DFT results

crystal, space group, system, method, remark, result
Li1 Mg1 Pb1 Pt1, "F-43m, No. 216", -, MACE-MPA-0 (machine-learned potential), -, vL (polycrystal) 3.245 km s⁻¹; transverse elastic wave velocity in the polycrystal 1.654 km s⁻¹; ΘD (elastic) 209.9 K
Sr2MgRhO6, I4/m, -, r²SCAN, -, bulk modulus B 139 GPa
Ca1 Cd1 Mg2 O4, "Cmmm, No. 65", "(001) in-plane biaxial strain of +3%, no out-of-plane cell relaxation", r2SCAN+D3(BJ)-ATM, without LO-TO splitting, highest optical phonon frequency at Γ 550 cm^-1
VFeZn2, I4/mmm, -, r²SCAN, "metallic, and in good metals electrons carry most of the heat", bulk-to-shear modulus ratio 1.94; compressional wave velocity 5.10 km s⁻¹; transverse wave speed cT 2.82 km s⁻¹; mean sound speed 3.14 km s⁻¹; T_Debye 396 K; minimum lattice contribution to the thermal conductivity 1.1 W/mK
Li1 S4 Sc1 U1, "Imma, No. 74", -, r²SCAN, -, U-projected spin moment magnitude from a calculation with spin-orbit coupling 1.77 μB; net spin moment with SOC 1.90 μB per formula unit
Cs5InPb8, R-3m, -, r²SCAN, -, average QTAIM charge of Cs 0.70 e; average QTAIM charge of In -0.02 e; average QTAIM charge of Pb -0.43 e
Al1 As3 Ga3 P1, "R3m, No. 160", at a pressure of 4 GPa, HSE06, without LO-TO splitting, highest optical phonon frequency at Γ 407 cm^-1
Ba2 Cr1 O6 Te1, "Fm-3m, No. 225", -, PBEsol, doubtful, E_f -2.12 eV atom⁻¹
Y(SeO3)F, P21/c, holes, r2SCAN with spin–orbit coupling, -, thermopower at 900 K for a doping level of 1e+18 cm⁻³ 813 μV K⁻¹; thermopower at 900 K for a doping level of 1e+19 cm⁻³ 615 μV K⁻¹; thermopower at 900 K for a doping level of 1e+20 cm⁻³ 416 μV K⁻¹; thermopower at 900 K for a doping level of 1e+21 cm⁻³ 216 μV K⁻¹
Ba1 Ga2 Ir1 Pt1, "P4/nmm, No. 129", "(100)-oriented surface, film thickness 6.6 Å", optB88-vdW, doubtful: it includes the strain energy of another functional's geometry, surface energy σ 1.17 J m⁻²
Fe5 Ni6 Zn1, "Immm, No. 71", -, r2SCAN with spin–orbit coupling, -, dimensionless magnetic hardness (κ) 0.38; BH_max limit 403 kJ/m³; μ₀M_spin 1.58 T
Ag5TeO5, C2/m, -, r²SCAN, -, interband contribution to ε2 at 0.5 eV 1.4; interband contribution to ε2 at 0.75 eV 2.1; interband contribution to ε2 at 1 eV 2.2; interband contribution to ε2 at 1.25 eV 2.6; interband contribution to ε2 at 1.5 eV 5.2; interband contribution to ε2 at 2 eV 3.4
Ac3 N5 P1, "I4/mcm, No. 140", -, r²SCAN, -, net spin moment with SOC 0.96 μB per formula unit
skutterudite PrFe4As12, -, -, r²SCAN, -, per-atom electron population of the occupied Pr(5d) states 2.3; per-atom electron population of the occupied Fe(3d) states 7.0; barycentre of the filled part of the Fe 3d band referenced to the Fermi energy -1.37 eV; per-atom electron population of the occupied As(4s) states 1.7; barycentre of the filled part of the As 4s band referenced to the Fermi energy -10.83 eV; per-atom electron population of the occupied As(4p) states 3.4
Co2 Ge1 Hf3 Si2, "Cmc21, No. 36", -, SOGGA, -, mean atomic volume 14.9 Å^3/atom
WTiC2, Pmm2, "neutral C vacancy (next to 4 Ti and 2 W), 32-atom cell, from the pure elements", PET-MAD-S 1.6 (machine-learned potential), -, E_f 1.37 eV
Ir1 Ni9 Zn2, "P4/mmm, No. 123", -, r²SCAN, -, L* 86; CIE 1976 a* coordinate 0.00; b* value 4; C* 4
ZrNbMoN5, Pnma, -, r²SCAN, -, calculated minimum vertical gap between the valence and conduction bands 0.73 eV
Cd1 Rb4 Sn2 Zn1, "C2/m, No. 12", -, TPSSh, -, calculated Eg 0.74 eV
Pd1 Se2, "C2/c, No. 15", "(100)-oriented surface, Se termination above Pd, from the bulk band edges", HSE06, -, E_vac − E_VBM 6.07 eV
In4 Ni15 V1, "P4/mmm, No. 123", -, r²SCAN, -, spontaneous magnetization 0.13 T; spin polarization at the Fermi level -62 %
Co8 Ga1, "I4/mmm, No. 139", -, r²SCAN, -, "plasma frequency ωp 5.46 eV; root-mean-square Fermi velocity 4.74 ×10⁵ m/s; ρλ 10.3 ×10⁻¹⁶ Ω m²; ħω_p,min 5.02 eV; plasma frequency along the direction where it is highest 6.25 eV; best-axis ρλ 6.57 ×10⁻¹⁶ Ω m²"
Ru, "P63/mmc, No. 194", -, r²SCAN, -, "plasma frequency ωp 8.46 eV; root-mean-square Fermi velocity 5.91 ×10⁵ m/s; ρλ 4.44 ×10⁻¹⁶ Ω m²; ħω_p,min 7.81 eV; plasma frequency along the direction where it is highest 8.77 eV; best-axis ρλ 4.33 ×10⁻¹⁶ Ω m²"
Fe4 Ni5 Pt4, "I4/m, No. 87", -, r²SCAN, -, spontaneous magnetization 1.27 T; spin polarization at the Fermi level -41 %